Crystal  Symmetry  Method  Remark  Result
Fr2NaRhF6 (francium sodium rhodium fluoride)  Fm-3m  DFT (r2SCAN)  -  E above hull 0.0 meV atom⁻¹; ρ_calc 6.53 g/cc; formation energy per atom including spin-orbit coupling -2.595 eV atom⁻¹
Cs4YbSn3Se9 (cesium ytterbium tin selenide)  R3  r²SCAN+rVV10  -  E above hull 0.0 meV atom⁻¹; cohesive energy of the solid 3.51 eV atom⁻¹; ρ_calc 5.16 g/cc; formation energy per atom including spin-orbit coupling -1.148 eV atom⁻¹
(011) ordered In0.5Al1.5O3 surface  Pna21  DFT (r2SCAN)  may be polar  surface energy 1.28 J/m2
Ca4AsPO  I4mm  DFT (r2SCAN)  -  distance between the nearest calcium and oxygen atoms 2.26 Å; distance between the nearest calcium and phosphorus atoms 2.88 Å; distance between the nearest calcium and arsenic atoms 2.94 Å